We ran hybrid DFT (HSE06) on C12H8CoN4O2 (space group No. 14) and found that its computed band gap is 2.97 eV.